Simulation summary

When D03 Cu3Al is calculated with EAM (force field), the volume of the unit cell is 211.5 Å³ and the number of formula units Z is 4.

We ran r2SCAN on YNi2Si2 (I4/mmm) and found that its volume of the unit cell (10 atoms) is 148.0 Å³ and its volume per atom is 14.80 Å³.

When Co6NiTa2Ti2 (P3m1) is calculated with MACE-MPA-0 (machine-learned potential), the volume of the unit cell (Z = 1) is 143.4 Å³ and the volume per atom is 13.04 Å³.

We ran HSE06 on AgCuIn (I4mm) and found that its volume of the unit cell is 103.3 Å³, its number of atoms in the cell is 6 and its volume per atom is 17.21 Å³.

We ran r2SCAN on ordered spinel Li2NiMn3O8 and found that its volume of the unit cell is 539.3 Å³ and its number of formula units Z is 4.

When Mg2IrAl3 (R-3m) is calculated with PBEsol, the volume of the unit cell (hexagonal axes, Z = 3) is 298.5 Å³ and the volume per atom is 16.58 Å³.

We ran r2SCAN on Cr3AlB4 (Pmmm) and found that its volume of the unit cell is 68.75 Å³, its number of formula units Z is 1 and its volume per atom is 8.594 Å³.

When Pt2Al3Si (Pn-3m) is calculated with r2SCAN, the volume of the unit cell is 199.9 Å³ and the number of atoms in the cell is 12.

We ran PET-OMAD-S (machine-learned potential) on Pb6ZnSe7 (R-3m) and found that its volume of the unit cell (hexagonal axes, Z = 3) is 1125 Å³ and its volume per atom is 26.79 Å³.

We ran r²SCAN+rVV10 on Ru3P4 (Pmn21) and found that its volume of the unit cell (28 atoms) is 389.8 Å³.

When MgTa2O6 (Pbcn) is calculated with r2SCAN, the volume of the unit cell (36 atoms) is 404.3 Å³ and the volume per atom is 11.23 Å³.

When BaLaAgS3 (Cmcm) is calculated with r2SCAN, the volume of the unit cell (24 atoms) is 633.9 Å³.

When C4Br4S3 (P-1) is calculated with r²SCAN+D3(BJ), the volume of the unit cell is 502.7 Å³ and the number of atoms in the cell is 22.

We ran r²SCAN+rVV10 on K2Bi2US6 (C2/m) and found that its volume of the unit cell is 634.7 Å³ and its number of atoms in the cell is 22.

We ran r²SCAN+U on FeTiO3F (Cc) and found that its volume of the unit cell (24 atoms) is 259.0 Å³ and its volume per atom is 10.79 Å³.

When In3Ga2P2As3 (R3m) is calculated with PBEsol, the volume of the unit cell (hexagonal axes) is 746.0 Å³ and the number of formula units Z is 3.

When CsYZr2O6 (Cm) is calculated with r2SCAN, the volume of the unit cell is 408.2 Å³, the number of atoms in the cell is 20 and the volume per atom is 20.41 Å³.

We ran PET-OMATPES (a learned potential that was trained on r²SCAN), at its own relaxed structure and not DFT's on B33 ZrNi (Cmcm) and found that its volume of the unit cell (Z = 4) is 132.4 Å³.

When Na2ScTiO4 (P2/m) is calculated with r2SCAN, the volume of the unit cell is 89.51 Å³, the number of formula units Z is 1 and the volume per atom is 11.19 Å³.

We ran r²SCAN+rVV10 on ScNbNi2Sn2 (R3m) and found that its volume of the unit cell (hexagonal axes) is 325.1 Å³ and its number of atoms in the cell is 18.

When TiVWMn (F-43m) is calculated with PBEsol, the volume of the unit cell (16 atoms) is 215.4 Å³.

When TiRuRhIn (F-43m) is calculated with LDA, the volume of the unit cell (Z = 4) is 237.0 Å³.

We ran r2SCAN on TiMoRu2As2 (R3m) and found that its volume of the unit cell (hexagonal axes, 18 atoms) is 300.8 Å³ and its volume per atom is 16.71 Å³.

When Sr4LaIn5 (P4/mmm) is calculated with r2SCAN, the volume of the unit cell is 329.1 Å³, the number of atoms in the cell is 10 and the volume per atom is 32.91 Å³.